crystal & symmetry & method & result \\
\hline
orthorhombic UBa$_2$O$_5$ & Pnma & r2SCAN meta-GGA & unit cell volume 561.9 Å³; number of atoms in the cell 32 \\
orthorhombic NiRhVTa$_5$ & Pmm2 & DFT (PBEsol) & volume of the conventional unit cell (Z = 1) 126.2 Å³ \\
trigonal Bi$_2$Mg$_2$Ca & P-3m1 & r2SCAN+D3(BJ) & volume of the conventional unit cell 148.0 Å³; number of atoms in the cell 5 \\
orthorhombic Al$_4$PdBa & Pmma & r2SCAN meta-GGA & unit cell volume 263.8 Å³; number of formula units Z 2 \\
trigonal Zr$_2$TiN$_3$ & P-3m1 & PET-MAD-S 1.6 (machine-learned potential) & cell volume V (Z = 1) 67.75 Å³; volume per atom 11.29 Å³ \\
tetragonal Pd$_3$Pt$_3$Fe$_2$ & P4mm & PET-OMat-S (machine-learned potential) & unit cell volume (8 atoms) 118.3 Å³ \\
tetragonal Al$_4$Fe$_4$V$_4$Lu & I4/mmm & DFT (PBE) & cell volume (26 atoms) 364.8 Å³; volume per atom 14.03 Å³ \\
PbFCl-type ZrOS & - & r2SCAN meta-GGA & cell volume V (Z = 2) 82.68 Å³; volume per atom 13.78 Å³ \\
xenotime YPO$_4$ & - & r2SCAN meta-GGA & volume of the unit cell 287.0 Å³; number of atoms in the cell 24 \\
GeS & P3m1 & DFT-LDA & unit-cell volume (2 atoms) 41.61 Å³ \\
orthorhombic OsMn$_5$ & Amm2 & HSE06 hybrid DFT & unit cell volume 131.0 Å³; number of atoms in the cell 12; volume per atom 10.91 Å³ \\
trigonal ZrLiCsF$_6$ & P312 & r2SCAN+rVV10 & volume of the conventional unit cell 163.4 Å³; number of formula units Z 1 \\